Q: What does PBE give for hcp gold (P63/mmc, No. 194) (remark: doubtful)?
A: The unit-cell volume (2 atoms) is 36.48 Å³.

Task: estimate the AM05 result for Pd2V (Immm, No. 71).
Answer: cell volume V (6 atoms) 82.72 Å³ and volume per atom 13.79 Å³